{"compound": "cubic Cu1 Pt2 Zn1", "space_group": "#225", "method": "PET-MAD-S 1.6 (machine-learned potential)", "cell volume (Z = 4) [Å³]": 221.0}
{"compound": "CaO2", "space_group": "Cmcm", "method": "HISS", "cell volume (12 atoms) [Å³]": 169.5}
{"compound": "Cd6Mg2S3Se5", "space_group": "R3m", "method": "DFT (PBEsol)", "cell volume (hexagonal axes) [Å³]": 997.5, "number of formula units Z": 3}
{"compound": "orthorhombic Fe2 Li1 O4 Rb1", "space_group": "#33", "method": "r²SCAN+U", "cell volume (32 atoms) [Å³]": 484.8, "volume per atom [Å³]": 15.15}
{"compound": "Zr3BC3", "space_group": "P4/mmm", "method": "PET-OMAD-S (machine-learned potential)", "cell volume (Z = 1) [Å³]": 84.16, "volume per atom [Å³]": 12.02}
{"compound": "AuAs11S12Br12", "space_group": "P1", "method": "HSE06+D3", "cell volume (Z = 1) [Å³]": 877.7}
{"compound": "monoclinic Co2 Ni2 Pt5", "space_group": "#12", "method": "DFT (r2SCAN)", "cell volume (18 atoms) [Å³]": 243.7}
{"compound": "tetragonal K3 La1 Sb2", "space_group": "#122", "method": "r²SCAN+rVV10", "cell volume [Å³]": 1019, "number of atoms in the cell": 24}
{"compound": "hexagonal Mo1 S1 Se1", "space_group": "#187", "method": "r²SCAN+D4", "cell volume [Å³]": 116.5, "number of formula units Z": 2, "volume per atom [Å³]": 19.42}
{"compound": "cubic Ag1 Au1 In1 Pd1", "space_group": "#216", "method": "BLYP", "cell volume (Z = 4) [Å³]": 311.0}
{"compound": "SrZnGa4", "space_group": "P6/mmm", "method": "DFT (r2SCAN)", "cell volume (Z = 1) [Å³]": 123.6}
{"compound": "monoclinic ordered PbS0.25Te0.75", "space_group": "#12", "method": "hybrid DFT (HSE06)", "cell volume (16 atoms) [Å³]": 518.2, "volume per atom [Å³]": 32.39}
{"compound": "monoclinic Al1 As1 Ga3 P2 Sb1", "space_group": "#6", "method": "PET-OMat-S (machine-learned potential)", "cell volume [Å³]": 188.7, "number of formula units Z": 1}
{"compound": "alpha-CrPO4", "method": "r²SCAN+U+rVV10", "cell volume (Z = 12) [Å³]": 846.0}
{"compound": "tetragonal Au1 I1", "space_group": "#138", "method": "r²SCAN+D3", "cell volume (8 atoms) [Å³]": 258.6}
{"compound": "monoclinic Ge1 Pt1 Ru1 Si1", "space_group": "#4", "method": "PET-OMat-S (machine-learned potential)", "cell volume [Å³]": 115.0, "number of formula units Z": 2}
{"compound": "orthorhombic Hf1 Si1", "space_group": "#63", "method": "optB88-vdW", "cell volume [Å³]": 137.9, "number of atoms in the cell": 8}
{"compound": "trigonal Cr1 N4 Nb2 W1", "space_group": "#164", "method": "SevenNet-0 (machine-learned potential)", "remark": "not the ground state", "cell volume [Å³]": 83.67, "number of formula units Z": 1}
{"compound": "CsTl2Cl3", "space_group": "P-3m1", "method": "DFT (r2SCAN)", "cell volume [Å³]": 188.1, "number of formula units Z": 1}
{"compound": "hexagonal B4 Ca1 Sc1", "space_group": "#191", "method": "optB88-vdW", "cell volume (6 atoms) [Å³]": 66.25, "volume per atom [Å³]": 11.04}
{"compound": "orthorhombic Nb1 W1", "space_group": "#65", "method": "DFT (PBE)", "cell volume [Å³]": 67.72, "number of formula units Z": 2}
{"compound": "orthorhombic H1 Li1 Se1", "space_group": "#40", "method": "PET-MAD-S 1.6 (machine-learned potential)", "cell volume (Z = 4) [Å³]": 218.3}
{"compound": "tetragonal Co4 Ir3 Pt1", "space_group": "#99", "method": "DFT (r2SCAN)", "cell volume (Z = 1) [Å³]": 102.6}
{"compound": "rock-salt GeSe", "space_group": "Fm-3m", "method": "rev-vdW-DF2", "cell volume [Å³]": 179.3, "number of atoms in the cell": 8}